Computed values

Calculations on LaNiF5 [C2/c] with r2SCAN+U yield a ΔE to next VB (same spin) of 0.00 eV.
With r2SCAN+rVV10, we obtain for C30H24CoN4O14 [P-1] a ΔE to next VB (same spin) of 0.08 eV and a magnitude of the VBM offset between spin channels of 0.44 eV.
With r2SCAN+U+rVV10, we obtain for NH4FePO4·H2O [Pc] a ΔE to next VB (same spin) of 0.00 eV.
Calculations on CeB2O4Cl [P-1] with r2SCAN+U yield a ΔE to next VB (same spin) of 0.00 eV and a magnitude of the VBM offset between spin channels of 1.93 eV.
Calculations on Li4FeAlO6 [C2] with r2SCAN+U yield a ΔE to next VB (same spin) of 0.00 eV.
Calculations on RbMnCl2F [P4/mmm] with r2SCAN+U yield a ΔE to next VB (same spin) of 0.25 eV.
Calculations on Sr3Cu2O4Br2 [I4/mmm] with r2SCAN+rVV10 yield a ΔE to next VB (same spin) of 0.00 eV.
Calculations on NiP2TeO8 [P2_1/m] with r2SCAN+U yield a ΔE to next VB (same spin) of 0.00 eV.